compound & symmetry & functional & hydrogenic acceptor level depth E$_{A}$ − E$_{V}$ [meV] & hydrogenic acceptor radius [Å] & hydrogenic donor binding energy [meV] & effective Bohr radius of a hydrogenic donor [Å] & static relative permittivity ε$_{r}$ screening a point charge \\
\hline
TlLaSe$_{2}$ & R-3m, no. 166 & r2SCAN+rVV10 & 16.2 & 22.6 & 75.3 & 5.2 & 19.6 \\